When TiSe2 in R-3m is calculated with r²SCAN+D4, for the best-conducting or the mean polarisation, the photon energy at which the imaginary part of the interband dielectric function reaches 1 (highest-conductivity polarization or polarization average) is 0.41 eV.